compound & space group & theory & result \\
\hline
GaCuPd$_4$As & P4/mmm, tetragonal & r²SCAN & interband ε2 (0.5 eV) 45; interband ε2 (0.75 eV) 48; interband ε2 (1 eV) 35; interband ε2 (1.25 eV) 23; interband ε2 (1.5 eV) 21; interband ε2 (2 eV) 17 \\
Zn$_4$Cu$_2$Sr$_3$ & P$\bar{6}$m2, hexagonal & r²SCAN & interband ε2 (3 eV) 4.2; interband ε2 (5 eV) 3.0 \\
EuCaTe$_2$ & R$\bar{3}$m, rhombohedral & r2SCAN+rVV10 & interband ε2 (3 eV) 3.9; interband ε2 (5 eV) 7.8 \\
Cu$_7$As & Pmmn, orthorhombic & r2SCAN+rVV10 & interband ε2 (0.5 eV) 156; interband ε2 (0.75 eV) 84; interband ε2 (1 eV) 31; interband ε2 (1.25 eV) 15; interband ε2 (1.5 eV) 10; interband ε2 (2 eV) 10 \\
In$_6$Ir$_4$La & I$\bar{4}$2m, tetragonal & r²SCAN & interband ε2 (3 eV) 11; interband ε2 (5 eV) 8.2 \\
InSc$_4$ & I4/mmm, tetragonal & r²SCAN & interband ε2 (0.5 eV) 68; interband ε2 (0.75 eV) 42; interband ε2 (1 eV) 28; interband ε2 (1.25 eV) 22; interband ε2 (1.5 eV) 19; interband ε2 (2 eV) 14 \\
MnSnO4 & I-4m2 & r2SCAN+U & interband ε2 (3 eV) 3.5; interband ε2 (5 eV) 3.7 \\
Sc$_4$BaS$_6$ & Cmcm, orthorhombic & r²SCAN & interband ε2 (0.5 eV) 10; interband ε2 (0.75 eV) 11; interband ε2 (1 eV) 11; interband ε2 (1.25 eV) 3.2; interband ε2 (1.5 eV) 1.9; interband ε2 (2 eV) 1.6 \\